First-principles data

Crystal & Space group & System & Functional & Result \\
\hline
YMn2B2 & I4/mmm & (100) surface, 5.1 Å film & PBEsol+DMFT & largest lasting moment of a d shell in the paramagnet 2.881 μB; largest instantaneous moment of a d shell 3.199 μB \\
CGeLa2O7 & P-1, no. 2 & - & r²SCAN & highest polar longitudinal frequency 1518 cm-1 \\